Q: What does PET-MAD-S 1.6 (machine-learned potential) give for Mg₂Pb₂SnS₅ [No. 160] (under an applied pressure of 2 GPa)?
A: The lowest optical phonon at the zone centre (negative if imaginary) is 38.46 cm⁻¹.

Task: estimate the HSE06 result for L12-ordered Fe₃Pt (+3% isotropic strain within the (111) plane) (remark: doubtful: the cells may be in different spin or electronic states, so their differences needn't come from the stated change).
Answer: lowest optical phonon at the zone centre (negative if imaginary) 154.5 cm⁻¹

Task: estimate the SevenNet-l3i5 (machine-learned potential) result for Zn₂Y₆Ga₃Si [No. 107] (lattice parameters set to Mg₂Y₆Ga₃Si values).
Answer: lowest optical phonon at the zone centre (negative if imaginary) 58.24 cm⁻¹

Task: estimate the r2SCAN result for SrSiN₂ [No. 122].
Answer: lowest optical phonon at the zone centre (negative if imaginary) 142.0 cm⁻¹

Task: estimate the PBEsol result for TiIrPtNi [No. 47].
Answer: lowest optical phonon at the zone centre (negative if imaginary) 116.3 cm⁻¹

Task: estimate the r2SCAN result for PbSc2RuO6 [R3] (+2% biaxial strain in the (0001) plane).
Answer: lowest optical phonon at the zone centre (negative if imaginary) -302.5 cm⁻¹

Q: What does r2SCAN give for BeTlAlSe₄ [No. 82]?
A: The lowest optical phonon at the zone centre (negative if imaginary) is 64.67 cm⁻¹.

Q: What does PBEsol give for SrMgS₂O₈ [No. 148]?
A: The lowest optical phonon at the zone centre (negative if imaginary) is 93.37 cm⁻¹, the mean electronic relative permittivity is 2.796, the long-wavelength refractive index (mean over directions) is 1.672 and the birefringence (extraordinary less ordinary index) is -0.028.

Task: estimate the r2SCAN result for A15 V3Ir [Pm-3n] (+2.4% biaxial strain in the (111) plane).
Answer: lowest optical phonon at the zone centre (negative if imaginary) 131.5 cm⁻¹

Task: estimate the r2SCAN result for CuGeSbTe [No. 160].
Answer: lowest optical phonon at the zone centre (negative if imaginary) 42.83 cm⁻¹

Q: What does MACE-MPA-0 (machine-learned potential) give for LaCu₂Sn₃ [No. 191]?
A: The lowest optical phonon at the zone centre (negative if imaginary) is -47.23 cm⁻¹.

Task: estimate the PET-OMat-S (machine-learned potential) result for NiCu₃In₂ [No. 164].
Answer: lowest optical phonon at the zone centre (negative if imaginary) 71.11 cm⁻¹

Q: What does HSE06+D3(BJ) give for LuBrI₂ [No. 11] (+0.75% isotropic strain within the (010) plane)?
A: The lowest optical phonon at the zone centre (negative if imaginary) is 37.06 cm⁻¹.

Task: estimate the HSE06 result for K2CoO2F [P-3m1].
Answer: lowest optical phonon at the zone centre (negative if imaginary) 108.4 cm⁻¹

Task: estimate the PBEsol result for ZnMg3S3Se [R3m] (+1.5% biaxial strain in the (11-20) plane).
Answer: lowest optical phonon at the zone centre (negative if imaginary) 40.15 cm⁻¹, mean electronic relative permittivity 4.793 and long-wavelength refractive index (mean over directions) 2.189

Q: What does PBEsol give for 2H-CuAlO₂ [No. 194]?
A: The lowest optical phonon at the zone centre (negative if imaginary) is 72.54 cm⁻¹, the mean lattice thermal conductivity at 300 K is 60.92 W/(m K), the lattice thermal conductivity across the c axis at 300 K is 54.16 W/(m K), the lattice thermal conductivity along the c axis at 300 K is 74.45 W/(m K) and the mean lattice thermal conductivity at 300 K with a single isotope of each element is 61.75 W/(m K).
Measurements on CuAlO2 (delafossite, R-3m) find a thermal conductivity of 3.5 W/(m K) (298 K, bulk material) and a thermal conductivity of 3.5 W/(m K) (298 K).

Task: estimate the r2SCAN result for Li2CdSnSe4 [I-42m].
Answer: lowest optical phonon at the zone centre (negative if imaginary) 56.46 cm⁻¹

Q: What does r2SCAN give for Ca₂Pd₃In [No. 166]?
A: The lowest optical phonon at the zone centre (negative if imaginary) is 73.95 cm⁻¹.

Task: estimate the rVV10 result for WO2 [R3m].
Answer: lowest optical phonon at the zone centre (negative if imaginary) 464.4 cm⁻¹

Q: What does SevenNet-l3i5 (machine-learned potential) give for Pt₃O₈ [No. 148]?
A: The lowest optical phonon at the zone centre (negative if imaginary) is 124.8 cm⁻¹.

Task: estimate the r2SCAN result for InAu₂Bi [No. 6] (under an applied pressure of 2 GPa).
Answer: lowest optical phonon at the zone centre (negative if imaginary) 27.19 cm⁻¹

Task: estimate the PET-MAD-S 1.6 (machine-learned potential) result for Sn₂Hg₂ZnS₅ [No. 160].
Answer: lowest optical phonon at the zone centre (negative if imaginary) -34.47 cm⁻¹

Q: What does PET-OMat-S+D3(BJ) (machine-learned potential) give for Ag2CO3 [P21/m] (+1.5% biaxial strain in the (010) plane)?
A: The lowest optical phonon at the zone centre (negative if imaginary) is 14.31 cm⁻¹.

Q: What does HSE06 give for TlTaF₆ [No. 166]?
A: The lowest optical phonon at the zone centre (negative if imaginary) is -30.17 cm⁻¹.

Task: estimate the PBEsol result for KHCl₂ [No. 166] (lattice parameters set to TlHCl₂ values).
Answer: lowest optical phonon at the zone centre (negative if imaginary) 79.13 cm⁻¹, mean electronic relative permittivity 2.114, long-wavelength refractive index (mean over directions) 1.454 and birefringence (extraordinary less ordinary index) 0.187

Q: What does PBEsol give for In₄AsPBi₂ [No. 82]?
A: The lowest optical phonon at the zone centre (negative if imaginary) is 30.09 cm⁻¹.

Q: What does HSE06 give for Pt₂AuZn₃ [No. 123] (under an applied pressure of 3 GPa)?
A: The lowest optical phonon at the zone centre (negative if imaginary) is 47.81 cm⁻¹.

Task: estimate the HSE06 result for SrZn2 [P6/mmm].
Answer: lowest optical phonon at the zone centre (negative if imaginary) 112.0 cm⁻¹

Q: What does PBEsol give for SrNa2SiS3Se [P1] (on the lattice of SrAg2SiS3Se)?
A: The lowest optical phonon at the zone centre (negative if imaginary) is 60.64 cm⁻¹.

Task: estimate the BEEF-vdW result for SnSe₂ [No. 166] (lattice parameters set to ZrSe₂ values).
Answer: lowest optical phonon at the zone centre (negative if imaginary) 103.5 cm⁻¹

Task: estimate the PET-OMat-S (machine-learned potential) result for Ga₃AlN₄ [No. 160] ([112̄0] axis strained by +1.6%, remaining dimensions unchanged).
Answer: lowest optical phonon at the zone centre (negative if imaginary) 105.1 cm⁻¹

Task: estimate the r2SCAN+D3(BJ) result for In4Se3S [R3m] (+1% biaxial strain in the (0001) plane).
Answer: lowest optical phonon at the zone centre (negative if imaginary) 18.95 cm⁻¹